Simulation summary

At the r²SCAN level, AgBS2 [R3c, no. 161] shows a C_v(50 K) of 30.0 J/(mol K), a C_v(100 K) of 48.0 J/(mol K), a C_v(200 K) of 68.4 J/(mol K), a C_v(298 K) of 78.8 J/(mol K), a C_v(600 K) of 92.4 J/(mol K) and a C_v(1000 K) of 96.8 J/(mol K).
At the r²SCAN level, Ag2TeO4 [C2/m, no. 12] shows a C_v(50 K) of 39.2 J/(mol K), a C_v(100 K) of 73.5 J/(mol K), a C_v(200 K) of 118.3 J/(mol K), a C_v(298 K) of 141.4 J/(mol K), a C_v(600 K) of 164.5 J/(mol K) and a C_v(1000 K) of 170.8 J/(mol K).
According to PBEsol, Ti3SnO8 [C222] has a mean linear thermal expansivity at 300 K of 3.349 ppm/°C, an overall Grueneisen parameter (T = 300 K) of 0.697, a constant-pressure heat capacity at 300 K of 224.8 J/(mol K) and an entropy at 298.15 K of 212.3 J/(mol K).
According to PBEsol+DMFT, NiBaSb [P2_13, no. 198] has an electronic specific-heat coefficient γ of 4.095 mJ/(mol K²).
At the r2SCAN+rVV10 level, Th4OsRhTe2 [P2/m] shows an energy above hull (E_hull) of 0.0 meV/atom, a cohesive energy of 6.66 eV atom⁻¹, a DOS at the Fermi level of 0.52 per eV per atom, a γ_band of 9.84 mJ/(mol K²), a volumetric mass density of 10.61 g cm⁻³ and a formation energy with SOC of -1.049 eV atom⁻¹.
At the PBEsol+DMFT level, Ru2B3 [P6_3/mmc, no. 194] (+2% equibiaxial strain in (11-20)) shows an electronic specific-heat coefficient γ of 2.820 mJ/(mol K²).
According to r²SCAN, BiAlCdS [R3m, no. 160] has an entropy at 298.15 K of 148.64 J/(mol K).
According to r²SCAN, GaSc4C2Sb [P-6m2, no. 187] has an energy above hull (E_hull) of 33 meV/atom, a cohesive energy of 5.35 eV atom⁻¹, a DOS at the Fermi level of 0.21 per eV per atom, a γ_band of 4.00 mJ/(mol K²), a volumetric mass density of 4.66 g cm⁻³ and a formation energy with SOC of -0.755 eV atom⁻¹.
At the PBEsol+DMFT level, mu-Co7Mo6 (+1.6% axial strain in the [0001] direction) shows an electronic specific-heat coefficient γ of 66.57 mJ/(mol K²).
According to r²SCAN, Ta3GeC2 [P63/mmc] has an energy above hull (E_hull) of 43 meV/atom, a cohesive energy of 7.72 eV atom⁻¹, a DOS at the Fermi level of 0.36 per eV per atom, a γ_band of 5.04 mJ/(mol K²), a volumetric mass density of 13.54 g cm⁻³ and a formation energy with SOC of -0.550 eV atom⁻¹.
At the r²SCAN level, Ni6ScB4 [I-42m, no. 121] shows an energy above hull (E_hull) of 116 meV/atom, a cohesive energy of 5.48 eV atom⁻¹, a DOS at the Fermi level of 0.45 per eV per atom, a γ_band of 11.8 mJ/(mol K²) and a volumetric mass density of 7.05 g cm⁻³.
At the r2SCAN+rVV10 level, VTe2 [C2/m, no. 12] shows an electronic heat capacity of 0.9 J/(mol K).
At the r²SCAN level, BeZnO2 [I-42d, no. 122] shows a C_v(50 K) of 6.8 J/(mol K), a C_v(100 K) of 20.4 J/(mol K), a C_v(200 K) of 46.4 J/(mol K), a C_v(298 K) of 65.6 J/(mol K), a C_v(600 K) of 88.4 J/(mol K) and a C_v(1000 K) of 95.6 J/(mol K).
At the r²SCAN level, Ir4Rh5W [P1, no. 1] shows an energy above hull (E_hull) of 41 meV/atom, a cohesive energy of 6.48 eV atom⁻¹, a DOS at the Fermi level of 0.96 per eV per atom, a γ_band of 22.6 mJ/(mol K²), a volumetric mass density of 17.31 g cm⁻³ and a formation energy with SOC of -0.122 eV atom⁻¹.
According to r²SCAN, AuPtPd2Ba8 [P2/m, no. 10] has an energy above hull (E_hull) of 0.0 meV/atom, a cohesive energy of 3.35 eV atom⁻¹, a DOS at the Fermi level of 0.44 per eV per atom, a γ_band of 12.5 mJ/(mol K²), a volumetric mass density of 5.17 g cm⁻³ and a formation energy with SOC of -0.537 eV atom⁻¹.
At the r2SCAN+rVV10 level, non-crystalline carbon (3.464 g/cc) (remark: a learned potential made the glass; the glass is under strong stress) shows a vibrational entropy (300 K) of 0.336 k_B per atom and a ZPE of 179 meV/atom.